Calculated properties

r²SCAN gives Sr2IrZn3Ge4 [P-4m2] a V/N of 19.8 A^3/atom.